First-principles data

According to r2SCAN+U, ScTi3O6 in C2/m has a unit cell volume of 462.8 Å³ and a number of formula units Z of 4.

At the DFT (PBE) level, CuO8W2Zn in P2, No. 3 shows a unit-cell volume (12 atoms) of 136.4 Å³.

According to DFT (r2SCAN), Ba2MoO5 in P21/c has a unit cell volume of 629.8 Å³ and a number of formula units Z of 4.

At the PBE+D3(BJ) level, AsCdHgI in P3m1, No. 156 shows a unit-cell volume of 136.0 Å³ and a number of atoms in the cell of 4.

According to CHGNet 0.3.0 (machine-learned potential), Ag2AlCo2GaO6 in Pmm2, No. 25 (remark: not the ground state; doubtful: it relaxed to a cell whose proportions differ from the given one's by over 8%) has a unit cell volume of 145.1 Å³ and a number of formula units Z of 1.

At the DFT (PBEsol) level, Ba2BiO6V in Cmc21, No. 36 shows a volume of the conventional unit cell (Z = 4) of 733.6 Å³.

At the hybrid DFT (HSE06) level, B7N6P in R3m shows a unit cell volume (hexagonal axes) of 273.9 Å³ and a number of atoms in the cell of 42.

At the DFT-LDA level, ordered Mg0.5Zn0.5Te in Cm, No. 8 shows a cell volume (8 atoms) of 240.4 Å³ and a volume per atom of 30.05 Å³.